DFT results

r2SCAN+rVV10 run on CuPt-ordered InSb₀.₅As₀.₅ finished: N(EF) with SOC = 0.005 per eV per atom
r2SCAN meta-GGA run on Sn₃ZnIr₄Y₂ (P4̄m2, #115) finished: N(EF) with SOC = 0.56 per eV per atom
r2SCAN meta-GGA run on Ag₅IrMg₆ (Immm, #71) finished: N(EF) with SOC = 0.31 per eV per atom
r2SCAN meta-GGA run on Sn₂Ru₂La₃ (Immm, #71) finished: N(EF) with SOC = 0.69 per eV per atom
r2SCAN meta-GGA run on FeBiSe (Pbca, #61) finished: N(EF) with SOC = 0.44 per eV per atom
r2SCAN meta-GGA run on Ir₂RhFe₂Y₂B₄ (Fmmm, #69) finished: N(EF) with SOC = 0.50 per eV per atom, cohesive energy with SOC = 6.05 eV per atom
r2SCAN meta-GGA run on Ta3Fe (P21/m) finished: N(EF) with SOC = 0.60 per eV per atom, cohesive energy with SOC = 6.74 eV per atom
r2SCAN meta-GGA run on AuIr₃La₂Ge₄ (P4̄m2, #115) finished: N(EF) with SOC = 0.51 per eV per atom